At the SG4 level, Sc₂Sr₃O₆ (I4/mmm) shows a hole mass (harmonic mean over directions) of 1.263 m_e.

According to r2SCAN meta-GGA, ZnCaSiGeN₄ (I-4) (remark: doubtful) has a hole mass (harmonic mean over directions) of 1.662 m_e.

At the r2SCAN+D3(BJ)-ATM level, Al₄SrBaO₈ (P-31m) shows a hole mass (harmonic mean over directions) of 2.324 m_e.

According to LDA+U, FeKO₆Cl (P312) has a hole mass (harmonic mean over directions) of 1.939 m_e and a largest spin moment on one atom of 1.944 μB.

At the HLE17 level, SrCaPb4Sn2Te8 (I4/mmm) shows a hole mass (harmonic mean over directions) of 0.255 m_e.

According to r2SCAN+rVV10, Ir₃CoSb₄Se₄ (R3) has a hole mass (harmonic mean over directions) of 0.393 m_e.

At the r2SCAN meta-GGA level, Al₃Ga₃InAs₇ (R3m) shows a hole mass (harmonic mean over directions) of 0.240 m_e.

According to MVS, Fr₂AsOF₅ (I4mm) (-0.8% axial strain in the [110] direction) (remark: doubtful) has a hole mass (harmonic mean over directions) of 3.375 m_e.

At the r2SCAN-L level, Sn₂AlLiO₆ (R3) (remark: doubtful) shows a hole mass (harmonic mean over directions) of 2.160 m_e.

At the rVV10 level, LiSeO3F (C2/m) (remark: doubtful) shows a hole mass (harmonic mean over directions) of 5.596 m_e.

At the TASK level, Ca₃SO₆ (R-3) (with the lattice vectors of Ca₃SeO₆) (remark: doubtful) shows a hole mass (harmonic mean over directions) of 2.725 m_e.

According to DFT (PBEsol), MgCd2Te3 (Cc) (+1% uniaxial strain along [010]) has a hole mass (harmonic mean over directions) of 0.246 m_e, an energy relative to the unstrained cell of 0.351 meV/atom and a uniaxial stress, positive in tension of 0.372 GPa.

At the r2SCAN meta-GGA level, SnCaPb₂Te₄ (P2/m) (remark: doubtful) shows a hole mass (harmonic mean over directions) of 0.092 m_e.

According to r2SCAN+rVV10, MnCa₂SbO₆ (C2/m) ([001], [010] shear strain component = +1.2%) (remark: not the ground state) has a hole mass (harmonic mean over directions) of 1.405 m_e, a largest spin moment on one atom of 3.416 μB, an energy relative to the unstrained cell of 0.425 meV/atom and a shear stress of 0.970 GPa.

According to r2SCAN-L, NaICl₆ (R-3) has a hole mass (harmonic mean over directions) of 3.919 m_e.

At the PBEsol+D3(BJ) level, zinc-blende beryllium sulfide ((001) biaxial strain, ε = -2%) shows a hole mass (harmonic mean over directions) of 0.447 m_e, an energy relative to the unstrained cell of 6.784 meV/atom and a mean in-plane stress, positive in tension of -3.765 GPa.